DFT results

Formula	Symmetry	Method	Result
CNNaS	Pnma, #62	diffusion Monte Carlo on cohesion (with LDA's fixed nodes)	E$_{coh}$ (DMC) 4.58 eV/atom
Sr2CaPbTe4	P2/m	evGW0@r2SCAN	calculated band gap 3.1 eV
Au$_{2}$La$_{3}$Si$_{4}$Zn$_{2}$	Immm, #71	r2SCAN meta-GGA	EFG V$_{zz}$ (Zn) -3.60 ×10²¹ V/m²; η of the EFG at Zn 0.01; Zn NQCC (absolute value) 10.6 MHz; highest Zn NQR frequency 3.19 MHz
As$_{3}$Ba$_{2}$Li$_{5}$	Cmc2$_{1}$, #36	r2SCAN meta-GGA	calculated smallest direct gap 1.22 eV